Calculated properties

According to PBEsol, Pb2SnTi3O9 (P-3m1, No. 164) has a cell volume V (15 atoms) of 179.7 Å³.
At the r²SCAN level, copper iron disulfide (CuFeS2) (Cm, No. 8) shows a cell volume V (Z = 6) of 433.2 Å³.
According to r²SCAN+D3(BJ)-ATM, SnSiO4 (Pnc2) has a cell volume V of 116.6 Å³ and a number of formula units Z of 2.
According to HSE06, BaP10 (Cmc2_1, No. 36) has a cell volume V of 1011 Å³ and a number of formula units Z of 4.
At the r²SCAN level, MgAl4SiP6 (P2_1, No. 4) shows a cell volume V of 494.9 Å³, a number of atoms in the cell of 24 and a volume per atom of 20.62 Å³.
According to SCAN+rVV10, Hf2AlC (R-3m, No. 166) has a cell volume V (hexagonal axes, Z = 3) of 194.5 Å³ and a volume per atom of 16.21 Å³.
According to SevenNet-0 (machine-learned potential), Zr3TiVAg (I4/mmm) has a cell volume V (24 atoms) of 475.9 Å³.
According to r²SCAN+D4, BiCu3S3 (P2_12_12_1, No. 19) has a cell volume V (28 atoms) of 523.0 Å³.